First-principles data

LiZnSb (space group F-43m) / r2SCAN meta-GGA / volume: 20.4 Å³ per atom